Computed values

1. Sr2CdBiSb in Cmc21: r2SCAN+rVV10 V/N 33.9 Å³ per atom